Simulation summary

1. OsS<sub>2</sub> (space group P4<sub>2</sub>/mnm): r²SCAN calculated band gap 0.00 eV; vs experimental value: OsS2 (Pa-3): optical gap = 2.0 eV (300 K, direct)
2. Pt2SBr2 (space group Pmmm), start: r²SCAN: GW (G0W0 from r²SCAN) calculated band gap 1.54 eV
3. TlMoO<sub>2</sub>(PO<sub>4</sub>) (space group Fddd): G0W0 with spin-orbit coupling calculated band gap 5.05 eV
4. CaNbVO6 (space group Cm): r²SCAN+rVV10 calculated band gap 2.92 eV
5. La2FePdO6 (space group C2/m): HSE06 calculated band gap 1.58 eV
6. CoMnN<sub>2</sub> (space group R3m): r²SCAN calculated band gap 0.00 eV
7. delafossite CuAlO<sub>2</sub> (space group R-3m): HSE06 calculated band gap 3.50 eV
8. RbI2 (space group P-1): an optimally tuned hybrid with spin-orbit coupling calculated band gap 2.20 eV